1. Ba4Pd2Au (space group I-42d, tetragonal): r2SCAN mean Bader charge (Ba) 1.12 e, mean Bader charge (Pd) -1.55 e, mean Bader charge (Au) -1.38 e